Calculated properties

NaIr2Si2 in I4/mmm
functional: r2SCAN
net moment per formula unit: 0.00 μB

AgIn₂S₃I in #8
functional: r2SCAN
net moment per formula unit: 0.00 μB